tetragonal Ti₂Sc₂O₅Se₂ (I4/mmm) / HSE06 / ion-clamped dielectric constant: 6.50 / index of refraction: 2.55 / birefringence Δn: 0.153 / sub-bandgap reflectance: 0.191 / αe: 26.3 Å³ per formula unit
Cs2KTiF6 (Immm) / HSE06 / ion-clamped dielectric constant: 2.20 / index of refraction: 1.48 / birefringence Δn: 0.003 / sub-bandgap reflectance: 0.038 / αe: 12.9 Å³ per formula unit
monoclinic CsTi₃O₁₉P₅ (Cm) / r²SCAN / ion-clamped dielectric constant: 3.20 / ionic dielectric constant: 8.46 / index of refraction: 1.79 / birefringence Δn: 0.023 / sub-bandgap reflectance: 0.080 / αe: 41.0 Å³ per formula unit
Sr2SiSe4 (P21/m) / HSE06 / ion-clamped dielectric constant: 5.06 / index of refraction: 2.25 / birefringence Δn: 0.027 / sub-bandgap reflectance: 0.148 / αe: 26.4 Å³ per formula unit
half-Heusler BiNiSc / r²SCAN / ion-clamped dielectric constant: 19.6 / ionic dielectric constant: 4.12 / index of refraction: 4.42 / birefringence Δn: 0.000 / sub-bandgap reflectance: 0.398 / αe: 12.3 Å³ per formula unit
Ca2SnMoO6 (P21/c) / HSE06 / ion-clamped dielectric constant: 4.39 / index of refraction: 2.09 / birefringence Δn: 0.020 / sub-bandgap reflectance: 0.125 / αe: 15.4 Å³ per formula unit
rhombohedral KSn₂As₃O₁₂ (R-3c) / HSE06 / ion-clamped dielectric constant: 2.80 / index of refraction: 1.67 / birefringence Δn: 0.012 / sub-bandgap reflectance: 0.064 / αe: 24.7 Å³ per formula unit
GaC4N2H4Cl3 (C2/c) / r2SCAN and r2SCAN+rVV10 / ion-clamped dielectric constant: 2.91 / ionic dielectric constant: 1.69 / index of refraction: 1.71 / birefringence Δn: 0.123 / sub-bandgap reflectance: 0.068 / αe: 18.1 Å³ per formula unit